Simulation summary

* Sc12Ni5In (Immm): r2SCAN volume 20 Å³/atom
* triclinic W₂CuLi₂O₈ (P1̄, triclinic): r2SCAN rms displacement along one axis at 0 K (Li) 0.085 Å, rms displacement along one axis at 0 K (Cu) 0.043 Å, rms displacement along one axis at 0 K (W) 0.028 Å, rms displacement along one axis at 0 K (O) 0.055 Å
* InCrO2 (R-3m), +1% biaxial strain in the (11-20) plane: MACE-MPA-0 (machine-learned potential) lowest optical phonon at the zone centre (negative if imaginary) -44.41 cm⁻¹
* Hf5Ga3 on GaN(0001): r2SCAN interface energy 0.25 J/m²
* tetragonal Au₆CuMg (P4/mmm, tetragonal): r2SCAN nearest neighbours (Au–Au) 2.84 Å, nearest neighbours (Cu–Au) 2.84 Å, nearest neighbours (Mg–Au) 2.86 Å
* monoclinic Th₂NaK₃O₆ (C2/c, monoclinic): r2SCAN vibrational free energy (50 K) 42 meV/atom, vibrational free energy (100 K) 39 meV/atom, vibrational free energy (200 K) 24 meV/atom, vibrational free energy (298 K) -1 meV/atom, vibrational free energy (600 K) -118 meV/atom, vibrational free energy (1000 K) -332 meV/atom
* P4₂/mnm MnF₂ (100) with an Ia3̄ Mg₃P₂ (110) overlayer: r2SCAN+rVV10 work of separation 1.32 J/m², shortest distance across 1.91 Å, interface dipole -0.33 eV
* hexagonal Zr₂Gd₆LaNaN₁₀ (P6̄m2, hexagonal): r2SCAN shear modulus 74 GPa, Young's modulus 190 GPa
* hexagonal Sn₂Ni₄SrBa (P6̄m2, hexagonal): r2SCAN mean Bader charge (Ba) 1.21 e, mean Bader charge (Sr) 1.37 e, mean Bader charge (Ni) -0.51 e, mean Bader charge (Sn) -0.27 e
* Y3CmV4O16 (C222): r2SCAN shifted to the HSE06 gap refractive index at 589 nm (along a) 2.17, refractive index at 589 nm (along b) 2.00, refractive index at 589 nm (along c) 2.00
* hexagonal AlTa₄C₂S (P6̄m2, hexagonal): r2SCAN states at Fermi level with spin-orbit coupling 0.26 per eV per atom, cohesive energy with spin-orbit coupling 7.14 eV/atom
* monoclinic V₂Mg₂O₇ (C2/c, monoclinic): r2SCAN (remark: without LO-TO splitting) highest zone-center phonon frequency 996 cm-1
* orthorhombic NbSi (Cmcm, orthorhombic): r2SCAN bulk modulus 196 GPa
* LuO(OH) (P21/m): r2SCAN mean Bader charge (Lu) 2.21 e, mean Bader charge (O) -1.39 e, mean Bader charge (H) 0.56 e
* orthorhombic Ba₃SiO(101) surface (Pnma, orthorhombic): r2SCAN+rVV10 (remark: perhaps lowered by a distortion) surface energy 0.5 J/m2
* hexagonal RuTa₂N₃ (P6̄, hexagonal): r2SCAN volume 11 Å³/atom